Computed values

Crystal, Space group, Functional, Percent expansion of the a axis for 1% volume expansion, per cent change in b-axis length for a unit-cell volume change of 1 per cent, Δc/c (%) per 1% ΔV/V
Ba(OH)I·4H2O, P-1, r2SCAN+rVV10, 0.27, 0.45, 0.26